CrGa4Ge (space group C2) | r²SCAN | cell volume 2660 Å³ | number of formula units Z 24
CaH$_{12}$O$_{6}$Br$_{2}$ (space group P321) | PBEsol | cell volume 219.2 Å³ | number of atoms in the cell 21
BaZnO$_{2}$ (space group Cmcm) | PET-OMAD-S (machine-learned potential) | cell volume 243.9 Å³ | number of atoms in the cell 16
CuSe$_{2}$ (space group P6$_{3}$/mmc) | r²SCAN | cell volume (6 atoms) 124.3 Å³ | volume per atom 20.72 Å³
ScAlO$_{3}$ perovskite (space group Pnma) | HSE06 | cell volume (20 atoms) 185.0 Å³
BSe (space group P-3m1) | LDA | cell volume 63.17 Å³ | number of atoms in the cell 4
Bi3PS2 (space group Immm) | MS1 | cell volume 303.1 Å³ | number of atoms in the cell 12 | volume per atom 25.26 Å³
cubic AlP | r²SCAN | cell volume (Z = 4) 164.4 Å³ | volume per atom 20.56 Å³
B2 ScPt (space group Pm-3m) | PBEsol | cell volume 34.64 Å³ | number of atoms in the cell 2
D022 TiAl$_{3}$ | r²SCAN | cell volume 125.2 Å³ | number of atoms in the cell 8 | volume per atom 15.65 Å³
CaYGa$_{3}$O$_{7}$ (space group Cmm2) | r²SCAN | cell volume 634.6 Å³ | number of atoms in the cell 48 | volume per atom 13.22 Å³
SrPdWO$_{6}$ (space group P312) | r²SCAN | cell volume 125.8 Å³ | number of formula units Z 1
CoNi$_{3}$Si$_{8}$ (space group Cmmm) | PBE | cell volume 316.0 Å³ | number of formula units Z 2 | volume per atom 13.17 Å³
Cs$_{2}$BiAsO$_{4}$ (space group C2) | PET-OMat-S+D3(BJ) (machine-learned potential) | cell volume (16 atoms) 373.1 Å³ | volume per atom 23.32 Å³
VNb$_{2}$ (space group I4/mmm) | LDA | cell volume (6 atoms) 93.34 Å³
TbGaSb$_{2}$ (space group C222$_{1}$) | r2SCAN+rVV10 | cell volume 403.0 Å³ | number of formula units Z 4